Calculated properties

- infinite-layer CaCuO2, W(Ca), 25% W doping: HSE06 hybrid DFT density of electronic states g(E) within roughly 0.4 eV on either side of the Fermi level 0.214 states/eV per atom
- C12H16F4O4 (P-1): r2SCAN+rVV10 modulus of rigidity 8.7 GPa, tensile modulus 21.6 GPa, Poisson's ratio 0.25, theoretical density 1.68 g/cm^3, hydrostatic bulk modulus 14.1 GPa, universal elastic anisotropy index 1.1
- Pd1 Se7 Ta2 (C2/m): r2SCAN+rVV10 average net Bader charge per Pd atom 0.13 e, average net Bader charge per Ta atom 1.85 e, average net Bader charge per Se atom -0.55 e
- Gd1 O6 Y3 (Ia-3): r2SCAN meta-GGA modulus of rigidity 64 GPa, tensile modulus 169 GPa
- C14H8Se2 (P21/c), P = 1.5 GPa: GW (G₀W₀@PBE) calculated smallest valence-to-conduction band gap at the same k-point 3.937 eV
- HfTiMnFe (P4mm): r2SCAN with spin–orbit coupling mL(Mn) with spins along the c direction -0.045 μ_B, orbital moment per Hf atom (M ∥ a) -0.040 μ_B
- ordered Hg0.8Cd0.2Te (P3m1): r2SCAN+rVV10 minimum cadmium–tellurium bond distance d_min 2.82 Å, minimum mercury–tellurium bond distance d_min 2.82 Å
- CH/ZrSe2 heterobilayer: r2SCAN+rVV10 with HSE06 band edges (remark: unreliable, as it has next to no gap; this method failed a lab check: barrier for holes) band offset VBM(bottom layer) − VBM(top layer) -0.275 eV
- 2H-SnS2 (P-3m1), Sn vacancy: r2SCAN+rVV10 with HSE06 band edges zero-phonon line energy E_ZPL for capture of a hole by the defect with charge +1 1.41 eV, mean phonon energy of the q → q + 1 hole-capture transition with q = +1 17 meV
- Co1 Fe2 Mn1 (I4/mmm): r2SCAN meta-GGA highest magnetic moment on any atom 3.55 μ_B, Js 0.69 T, abs((N_↑ − N_↓)/(N_↑ + N_↓)) at EF 34 %, energy of the lowest non-ferromagnetic order relative to the ferromagnetic state -36 meV per magnetic atom
- arsenopyrite-type RuSbTe (P21/c): r2SCAN shifted to the HSE06 gap refractive index along the b axis at 589 nm 4.70, index of refraction at 589 nm almost perpendicular to the ab-plane 4.89, RI at 589 nm (vibration direction 7° from a) 5.49
- In1 S1 Sb1 Se2 (P3m1), 2D sheet, 3-layer stack: r2SCAN+D3(BJ) cleavage energy 0.4 J m-2
- Au1 Bi1 C2 Sc4 (P-6m2): r2SCAN meta-GGA EFG tensor eigenvalue Vzz for C 0.59 ×10²¹ V/m², EFG asymmetry (C) 0.00, EFG tensor eigenvalue Vzz for Bi -81.0 ×10²¹ V/m², EFG asymmetry (Bi) 0.00, magnitude of CQ(Bi) 826 MHz, highest-frequency Bi NQR line 138 MHz
- Ca2FeIr4Ge3 (P-4m2): r2SCAN meta-GGA modulus of rigidity 54.8 GPa, tensile modulus 147 GPa, Poisson's ratio 0.34, theoretical density 10.5 g/cm^3, hydrostatic bulk modulus 150 GPa, universal elastic anisotropy index 0.14
- CoPd4In3 (P2/m), -0.8% biaxial strain in the (001) plane: HSE06 hybrid DFT density of electronic states g(E) within roughly 0.4 eV on either side of the Fermi level 0.275 states/eV per atom, largest on-site spin moment 1.993 μ_B
- wurtzite gallium mononitride, Si(Ga)-Li(Ga): HSE06 hybrid DFT spin magnetic moment in the +1 charge state 2 μ_B, spin magnetic moment in the 0 charge state 1 μ_B, spin magnetic moment in the -1 charge state 0 μ_B
- Al1 In1 N4 Sc2 (R-3m), (0001)-plane biaxial strain: -0.75%: r2SCAN meta-GGA (remark: without LO-TO splitting) ω_max(Γ) 703 cm-1
- I8 La1 Na1 Pb2 (P2/m): r2SCAN+rVV10 EFG tensor eigenvalue Vzz for Na 0.198 ×10²¹ V/m², EFG asymmetry (Na) 0.01, magnitude of CQ(Na) 0.499 MHz, highest-frequency Na NQR line 0.250 MHz, EFG tensor eigenvalue Vzz for Pb 6.98 ×10²¹ V/m², EFG asymmetry (Pb) 0.36
- ZnInRhO4 (Imma): r2SCAN meta-GGA F_vib(50 K) 65 meV per atom, F_vib(100 K) 64 meV per atom, F_vib(200 K) 55 meV per atom, F_vib(298 K) 39 meV per atom, F_vib(600 K) -46 meV per atom, F_vib(1000 K) -215 meV per atom
- Mn3Fe3Si2 (R3m): r2SCAN meta-GGA bulk modulus B0 138 GPa
- Ag2 Ga8 Zn3 (Cmmm): r2SCAN meta-GGA ε2 at 3 eV excluding the intraband (Drude) term 10, ε2 at 5 eV excluding the intraband (Drude) term 2.9
- TiMn4Ga (C2/m): r2SCAN meta-GGA per-atom electron population of the occupied Ti(3d) states 3.0, titanium 3d band centre (filled states only, Fermi level at zero) -1.66 eV, per-atom electron population of the occupied Mn(3d) states 5.6, manganese 3d band centre (filled states only, Fermi level at zero) -2.85 eV, per-atom electron population of the occupied Ga(4s) states 1.4, gallium 4s band centre (filled states only, Fermi level at zero) -7.21 eV
- Tl2AuBr5 (C2/m): r2SCAN+rVV10 shifted to the HSE06 gap calculated E_onset − Eg 0.17 eV, direct optical absorption onset E_onset at 10 μm⁻¹ 1.65 eV, η_max of an ideal 0.5 μm thick solar cell (direct transitions only) 26.8 %
- Nb1 Ru6 Si4 W1 (I4/mmm), uniaxial [001] strain of +1%: DFT (PBEsol) volume per atom 13 Å³/atom
- O6 Pd1 Sr2 Te1 (C2/m): PET-OMAD-S (machine-learned potential) (remark: without LO-TO splitting) ω_max(Γ) 663 cm-1
- KLiSO4 (P31c), holes: HSE06 with spin–orbit coupling S at carrier concentration 1e+18 cm⁻³ and T = 600 K 824 μV K⁻¹, S at carrier concentration 1e+19 cm⁻³ and T = 600 K 625 μV K⁻¹, S at carrier concentration 1e+20 cm⁻³ and T = 600 K 427 μV K⁻¹, S at carrier concentration 1e+21 cm⁻³ and T = 600 K 229 μV K⁻¹
- Al7 Ta1 (Fm-3m): r2SCAN meta-GGA average net Bader charge per Ta atom -0.59 e, average net Bader charge per Al atom 0.08 e
- Cu9 Mn3 Nd2 P7 (P-6): r2SCAN meta-GGA bulk modulus B0 116 GPa
- C1 Mn2 (I4/mcm): LAK calculated Eg 0.0 eV
- cubic CaTe(100)/cubic KCl(100) heterostructure: r2SCAN+rVV10 with HSE06 band edges band offset VBM(film) − VBM(substrate) 4.37 eV, band offset CBM(film) − CBM(substrate) -0.203 eV
- O6 Ta3 Ti1 (R-3): r2SCAN+U theoretical density 8.75 g/cm^3
- Mg1 Se4 Sn2 (C2), 119Sn Mössbauer spectrum: r2SCAN+rVV10 mean isomer shift δ with respect to CaSnO3 or SnO2 2.66 mm/s